First-principles data

Task: estimate the GGA-PBEsol result for Mg2CdZnO4 [P-4m2] (remark: without LO-TO splitting).
Answer: ω$_{max}$(Γ) 604 cm⁻¹

Task: estimate the WC result for LiInGeSe4 [I-4] (remark: without LO-TO splitting).
Answer: ω$_{max}$(Γ) 332 cm⁻¹